Calculated properties

compound, symmetry, system, functional, adsorption energy of the undissociated N2 molecule with the r²SCAN meta-GGA [eV]
TbDyC4, C2/m, (111) surface, r2SCAN, -0.33